First-principles data

| compound | space group | functional | energy above the hull (EAH) [meV atom⁻¹] | volumetric mass density [g/cm³] |
|---|---|---|---|---|
| CrP₂O₇ | No. 4 | r²SCAN+U | 24 | 3.04 |